CoNi5Ge3 (Amm2)
functional: r2SCAN meta-GGA
remark: doubtful
conventional cell volume (Z = 2): 209.5 Å³

B2 thallium bromide
functional: r2SCAN+rVV10
conventional cell volume: 61.46 Å³
number of formula units Z: 1
volume per atom: 30.73 Å³

tetragonal Nb6TaZn (I4/mmm, no. 139)
functional: r2SCAN+SOC
conventional cell volume: 282.7 Å³
number of formula units Z: 2

cubic Sr2HfPtO6 (Fm-3m, no. 225)
functional: vdW-DF-C09
conventional cell volume (40 atoms): 517.3 Å³
volume per atom: 12.93 Å³

tetragonal HfSnO4 (P-4m2, no. 115)
functional: PET-OMat-S (machine-learned potential)
conventional cell volume: 69.94 Å³
number of atoms in the cell: 6
volume per atom: 11.66 Å³

trigonal MgSr2Sb2 (P-3m1, no. 164)
functional: HSE06 hybrid DFT
conventional cell volume (Z = 1): 173.3 Å³
volume per atom: 34.67 Å³

orthorhombic Ni2HfRe3O12 (Cmmm, no. 65)
functional: r2SCAN meta-GGA
conventional cell volume: 396.4 Å³
number of formula units Z: 2

orthorhombic AlIn2N3 (Imm2, no. 44)
functional: DFT (PBEsol)
conventional cell volume: 162.7 Å³
number of formula units Z: 2

hexagonal WMoC2 (P-6, no. 174)
functional: PET-OMat-S (machine-learned potential)
conventional cell volume: 134.0 Å³
number of formula units Z: 3

tetragonal Pb2AlNbO6 (P4/mmm, no. 123)
functional: r2SCAN meta-GGA
conventional cell volume: 122.3 Å³
number of atoms in the cell: 10

tetragonal AuIn2 (P4/nmm, no. 129)
functional: DFT (PBE)
conventional cell volume (Z = 2): 145.1 Å³
volume per atom: 24.18 Å³

FeB-type lanthanum monosilicide
functional: HSEsol
conventional cell volume: 200.4 Å³
number of formula units Z: 4

Pb2Hg2SeTe3 (Cm)
functional: DFT (PBE)
conventional cell volume (16 atoms): 578.1 Å³

cubic niobium (Nb) (Im-3m, no. 229)
functional: DFT (PBE)
conventional cell volume: 36.15 Å³
number of atoms in the cell: 2

monoclinic Ga2Al2N3P (Pm, no. 6)
functional: DFT (PBEsol)
conventional cell volume (8 atoms): 102.6 Å³
volume per atom: 12.82 Å³

rhombohedral Ca2TlIO6 (R3, no. 146)
functional: LC-ωPBE
conventional cell volume (hexagonal axes, Z = 3): 464.0 Å³
volume per atom: 15.47 Å³

monoclinic AlIn3N3As (Pm, no. 6)
functional: rev-vdW-DF2
conventional cell volume: 135.2 Å³
number of atoms in the cell: 8

rhombohedral CuScAl4O8 (R3m, no. 160)
functional: HSEsol
conventional cell volume (hexagonal axes): 401.8 Å³
number of formula units Z: 3

orthorhombic TaW2 (Fmmm, no. 69)
functional: DFT (PBE)
conventional cell volume: 199.3 Å³
number of formula units Z: 4

trigonal MgZn5O6 (P3m1, no. 156)
functional: DFT (PBEsol)
conventional cell volume (Z = 1): 141.8 Å³

rhombohedral germanium arsenide (GeAs) (R3m, no. 160)
functional: r2SCAN+rVV10
conventional cell volume (hexagonal axes, Z = 6): 289.6 Å³

tetragonal HfTiGe2O8 (I-4m2, no. 119)
functional: PBE+U
conventional cell volume: 275.4 Å³
number of formula units Z: 2

cubic Ba2CoReO6 (Fm-3m, no. 225)
functional: r2SCANh
conventional cell volume (Z = 4): 525.2 Å³
volume per atom: 13.13 Å³

HfSn2Se6 (R-3)
functional: BEEF-vdW
conventional cell volume (hexagonal axes): 796.3 Å³
number of formula units Z: 3